First-principles data

When diamond cubic tin is calculated with PET-OMAD-S (machine-learned potential), the cell volume V (8 atoms) is 278.4 Å³.